With DFT-r2SCAN, we obtain for BaSrYSbO6 (F-43m) a volume of the conventional unit cell (Z = 4) of 586.8 Å³. With MACE-MPA-0 (machine-learned potential), we obtain for C$_{2}$Li$_{3}$NaO$_{6}$ (C2/m) a unit-cell volume (24 atoms) of 298.5 Å³.